TaMnIrAl [F-43m], -0.75% uniaxial strain along [111]
functional: HSE
remark: without LO-TO splitting
highest Γ-point phonon frequency: 331 1/cm